Simulation summary

When Sc2PbZrO6 (scandium lead zirconium oxide) [P4/mmm] is calculated with PBE, the cell volume (Z = 1) is 129.6 Å³ and the volume per atom is 12.96 Å³. We ran WC on Hf2MoN3 (hafnium molybdenum nitride) [P-3m1] and found that its cell volume (Z = 1) is 65.88 Å³. When Ca2Fe7O11 (calcium iron oxide) [C2/m] is calculated with HSE06, the cell volume is 422.8 Å³ and the number of atoms in the cell is 40. We ran r2SCAN+D4 on nickelphosphide (trinickel phosphide) and found that its cell volume is 337.0 Å³ and its number of atoms in the cell is 32. We ran PBE on ordered Cd0.5Hg0.5Te [R3m] and found that its cell volume (hexagonal axes, 12 atoms) is 438.8 Å³ and its volume per atom is 36.57 Å³. When PtThO4 [P21212] is calculated with r2SCAN+rVV10, the cell volume (Z = 2) is 162.7 Å³. When Cu4ZnCdO8 (copper zinc cadmium oxide) [F-43m] is calculated with SevenNet-l3i5 (machine-learned potential), the cell volume (56 atoms) is 627.5 Å³. We ran PBEsol on Cd3Se2Te [P3m1] and found that its cell volume is 180.9 Å³, its number of atoms in the cell is 6 and its volume per atom is 30.16 Å³. We ran GFN1-xTB (tight binding) on wurtzite aluminum phosphide and found that its cell volume is 86.01 Å³ and its number of formula units Z is 2. When ZrTiSi2O8 [P1] is calculated with PBEsol (remark: doubtful), the cell volume (12 atoms) is 219.2 Å³. We ran SCAN+rVV10 on HfSiCSn [P3m1] and found that its cell volume (4 atoms) is 73.72 Å³ and its volume per atom is 18.43 Å³. When MgZr3Rh4 intermetallic [R-3m] is calculated with r²SCAN, the cell volume (hexagonal axes, 24 atoms) is 410.8 Å³ and the volume per atom is 17.12 Å³.